Simulation summary

Calculations on C₁₂H₁₂BiI₃N₂ in P1̄ with r2SCAN+rVV10 yield a ratio of bulk to shear moduli (K/G) of 2.13, a longitudinal elastic wave velocity (vl) of 2.59 km/s, a shear wave velocity of 1.39 km/s, a Debye-averaged speed of sound of 1.55 km/s, a Debye temperature θD of 190 K and a minimum lattice thermal conductivity of 0.51 W/(m·K).

Calculations on MgN₃O₉ in Cc with r2SCAN yield a ratio of bulk to shear moduli (K/G) of 1.59, a longitudinal elastic wave velocity (vl) of 2.83 km/s, a shear wave velocity of 1.65 km/s, a Debye-averaged speed of sound of 1.83 km/s, a Debye temperature θD of 229 K and a minimum lattice thermal conductivity of 0.60 W/(m·K).

With r2SCAN+rVV10, we obtain for AuCsTe₃ in C2/c a ratio of bulk to shear moduli (K/G) of 2.49, a longitudinal elastic wave velocity (vl) of 2.10 km/s, a shear wave velocity of 1.08 km/s, a Debye-averaged speed of sound of 1.21 km/s, a Debye temperature θD of 107 K and a minimum lattice thermal conductivity of 0.21 W/(m·K).

With r2SCAN, we obtain for InZnAu₆ in P4/mmm (remark: metallic, and in good metals electrons carry most of the heat) a ratio of bulk to shear moduli (K/G) of 12.8, a longitudinal elastic wave velocity (vl) of 3.04 km/s, a shear wave velocity of 0.81 km/s, a Debye-averaged speed of sound of 0.92 km/s, a Debye temperature θD of 106 K and a minimum lattice thermal conductivity of 0.38 W/(m·K).

With r2SCAN, we obtain for In₃PdCa₃Ge₂ in P6̄2m (remark: metallic, and in good metals electrons carry most of the heat) a ratio of bulk to shear moduli (K/G) of 1.47, a longitudinal elastic wave velocity (vl) of 4.53 km/s, a shear wave velocity of 2.70 km/s, a Debye-averaged speed of sound of 2.99 km/s, a Debye temperature θD of 313 K and a minimum lattice thermal conductivity of 0.68 W/(m·K).

Calculations on Sc₁₀As₃Se₃ in P6̄2m with r2SCAN (remark: metallic, and in good metals electrons carry most of the heat) yield a ratio of bulk to shear moduli (K/G) of 1.69, a longitudinal elastic wave velocity (vl) of 5.76 km/s, a shear wave velocity of 3.31 km/s, a Debye-averaged speed of sound of 3.68 km/s, a Debye temperature θD of 408 K and a minimum lattice thermal conductivity of 0.96 W/(m·K).

Calculations on La2Pt5Si in Imm2 with r2SCAN (remark: metallic, and in good metals electrons carry most of the heat) yield a ratio of bulk to shear moduli (K/G) of 5.98, a longitudinal elastic wave velocity (vl) of 3.51 km/s, a shear wave velocity of 1.30 km/s, a Debye-averaged speed of sound of 1.47 km/s, a Debye temperature θD of 158 K and a minimum lattice thermal conductivity of 0.44 W/(m·K).

With r2SCAN+rVV10, we obtain for CoGa2Se4 in P-3m1 (remark: metallic, and in good metals electrons carry most of the heat) a ratio of bulk to shear moduli (K/G) of 1.92, a longitudinal elastic wave velocity (vl) of 3.57 km/s, a shear wave velocity of 1.98 km/s, a Debye-averaged speed of sound of 2.21 km/s, a Debye temperature θD of 234 K and a minimum lattice thermal conductivity of 0.53 W/(m·K).

With r2SCAN, we obtain for LaBN₂ in P1̄ a ratio of bulk to shear moduli (K/G) of 2.12, a longitudinal elastic wave velocity (vl) of 6.00 km/s, a shear wave velocity of 3.23 km/s, a Debye-averaged speed of sound of 3.61 km/s, a Debye temperature θD of 459 K and a minimum lattice thermal conductivity of 1.3 W/(m·K).

With r2SCAN, we obtain for ScAgSe₂ in P4̄2₁m a ratio of bulk to shear moduli (K/G) of 2.20, a longitudinal elastic wave velocity (vl) of 4.23 km/s, a shear wave velocity of 2.25 km/s, a Debye-averaged speed of sound of 2.51 km/s, a Debye temperature θD of 267 K and a minimum lattice thermal conductivity of 0.62 W/(m·K).

Calculations on RhMo₂B₂ in Immm with r2SCAN (remark: metallic, and in good metals electrons carry most of the heat) yield a ratio of bulk to shear moduli (K/G) of 1.85, a longitudinal elastic wave velocity (vl) of 7.52 km/s, a shear wave velocity of 4.22 km/s, a Debye-averaged speed of sound of 4.69 km/s, a Debye temperature θD of 626 K and a minimum lattice thermal conductivity of 1.8 W/(m·K).

Calculations on Bi₂SrBa₃O₉ in P3̄m1 with r2SCAN yield a ratio of bulk to shear moduli (K/G) of 1.99, a longitudinal elastic wave velocity (vl) of 4.84 km/s, a shear wave velocity of 2.65 km/s, a Debye-averaged speed of sound of 2.96 km/s, a Debye temperature θD of 345 K and a minimum lattice thermal conductivity of 0.87 W/(m·K).

Calculations on In₅Ru₂Zr₄ in P2/m with r2SCAN (remark: metallic, and in good metals electrons carry most of the heat) yield a ratio of bulk to shear moduli (K/G) of 1.95, a longitudinal elastic wave velocity (vl) of 4.56 km/s, a shear wave velocity of 2.51 km/s, a Debye-averaged speed of sound of 2.80 km/s, a Debye temperature θD of 301 K and a minimum lattice thermal conductivity of 0.70 W/(m·K).

Calculations on Zn₂HfSc₃ in P4/mmm with r2SCAN (remark: metallic, and in good metals electrons carry most of the heat) yield a ratio of bulk to shear moduli (K/G) of 1.64, a longitudinal elastic wave velocity (vl) of 4.92 km/s, a shear wave velocity of 2.86 km/s, a Debye-averaged speed of sound of 3.17 km/s, a Debye temperature θD of 347 K and a minimum lattice thermal conductivity of 0.80 W/(m·K).

With r2SCAN+rVV10, we obtain for C12H12Br2N2Zn in P-1 a ratio of bulk to shear moduli (K/G) of 3.14, a longitudinal elastic wave velocity (vl) of 3.22 km/s, a shear wave velocity of 1.52 km/s, a Debye-averaged speed of sound of 1.71 km/s, a Debye temperature θD of 226 K and a minimum lattice thermal conductivity of 0.69 W/(m·K).

Calculations on Mn₃Cr in P4/mmm with r2SCAN (remark: metallic, and in good metals electrons carry most of the heat) yield a ratio of bulk to shear moduli (K/G) of 1.48, a longitudinal elastic wave velocity (vl) of 5.04 km/s, a shear wave velocity of 3.01 km/s, a Debye-averaged speed of sound of 3.33 km/s, a Debye temperature θD of 406 K and a minimum lattice thermal conductivity of 1.0 W/(m·K).

With r2SCAN, we obtain for ZnNi₁₆Ca₂ in R3m (remark: metallic, and in good metals electrons carry most of the heat) a ratio of bulk to shear moduli (K/G) of 1.91, a longitudinal elastic wave velocity (vl) of 5.81 km/s, a shear wave velocity of 3.23 km/s, a Debye-averaged speed of sound of 3.59 km/s, a Debye temperature θD of 461 K and a minimum lattice thermal conductivity of 1.3 W/(m·K).

With r2SCAN, we obtain for La6RuIr2Au in R3 (remark: metallic, and in good metals electrons carry most of the heat) a ratio of bulk to shear moduli (K/G) of 2.64, a longitudinal elastic wave velocity (vl) of 2.85 km/s, a shear wave velocity of 1.43 km/s, a Debye-averaged speed of sound of 1.60 km/s, a Debye temperature θD of 152 K and a minimum lattice thermal conductivity of 0.32 W/(m·K).

With r2SCAN, we obtain for Pb₃Sr₅F in I4/mcm (remark: metallic, and in good metals electrons carry most of the heat) a ratio of bulk to shear moduli (K/G) of 1.47, a longitudinal elastic wave velocity (vl) of 3.20 km/s, a shear wave velocity of 1.91 km/s, a Debye-averaged speed of sound of 2.12 km/s, a Debye temperature θD of 195 K and a minimum lattice thermal conductivity of 0.37 W/(m·K).

Calculations on CuNi4Se8 in F-43m with r2SCAN (remark: metallic, and in good metals electrons carry most of the heat) yield a ratio of bulk to shear moduli (K/G) of 2.57, a longitudinal elastic wave velocity (vl) of 3.96 km/s, a shear wave velocity of 2.00 km/s, a Debye-averaged speed of sound of 2.24 km/s, a Debye temperature θD of 250 K and a minimum lattice thermal conductivity of 0.62 W/(m·K).

Calculations on Zr₅ScP₆ in C2/m with r2SCAN (remark: metallic, and in good metals electrons carry most of the heat) yield a ratio of bulk to shear moduli (K/G) of 1.66, a longitudinal elastic wave velocity (vl) of 6.89 km/s, a shear wave velocity of 3.98 km/s, a Debye-averaged speed of sound of 4.42 km/s, a Debye temperature θD of 498 K and a minimum lattice thermal conductivity of 1.2 W/(m·K).

Calculations on AgZnIn2 in Amm2 with r2SCAN (remark: metallic, and in good metals electrons carry most of the heat) yield a ratio of bulk to shear moduli (K/G) of 2.90, a longitudinal elastic wave velocity (vl) of 3.27 km/s, a shear wave velocity of 1.59 km/s, a Debye-averaged speed of sound of 1.78 km/s, a Debye temperature θD of 193 K and a minimum lattice thermal conductivity of 0.47 W/(m·K).

Calculations on C₁₂H₉CdN₃O₄ in P1̄ with r2SCAN+rVV10 yield a ratio of bulk to shear moduli (K/G) of 3.30, a longitudinal elastic wave velocity (vl) of 3.44 km/s, a shear wave velocity of 1.60 km/s, a Debye-averaged speed of sound of 1.80 km/s, a Debye temperature θD of 251 K and a minimum lattice thermal conductivity of 0.81 W/(m·K).

With r2SCAN+U, we obtain for Fe₂H₃P₃O₉ in P6₃/m a ratio of bulk to shear moduli (K/G) of 1.39, a longitudinal elastic wave velocity (vl) of 4.29 km/s, a shear wave velocity of 2.60 km/s, a Debye-averaged speed of sound of 2.87 km/s, a Debye temperature θD of 371 K and a minimum lattice thermal conductivity of 0.99 W/(m·K).